Task: estimate the r2SCAN+rVV10 result for LaBiZnO4 (P-1).
Answer: magnetic moment 0.00 μB per atom

Q: What does r²SCAN give for FeMnF6 (R-3, No. 148) (remark: not the ground state)?
A: The magnetic moment is 1.12 μB per atom.

Q: What does GGA-PBEsol give for tetragonal MoO2?
A: The magnetic moment is 0.62 μB per atom.

Q: What does r²SCAN give for Gd2Si2O7 (P21/c, No. 14)?
A: The magnetic moment is 0.00 μB per atom.

Task: estimate the r2SCAN+rVV10 result for KZr4Cu2Si4P2Se2F (P-4m2).
Answer: magnetic moment 0.00 μB per atom

Q: What does r²SCAN give for Ni3FeSe4 (P-43m)?
A: The magnetic moment is 0.01 μB per atom.

Task: estimate the r²SCAN result for HfAg6F12 (R-3, No. 148).
Answer: magnetic moment 0.11 μB per atom

Task: estimate the r2SCAN+rVV10 result for LaBa3O4 (C2/m, No. 12).
Answer: magnetic moment 0.00 μB per atom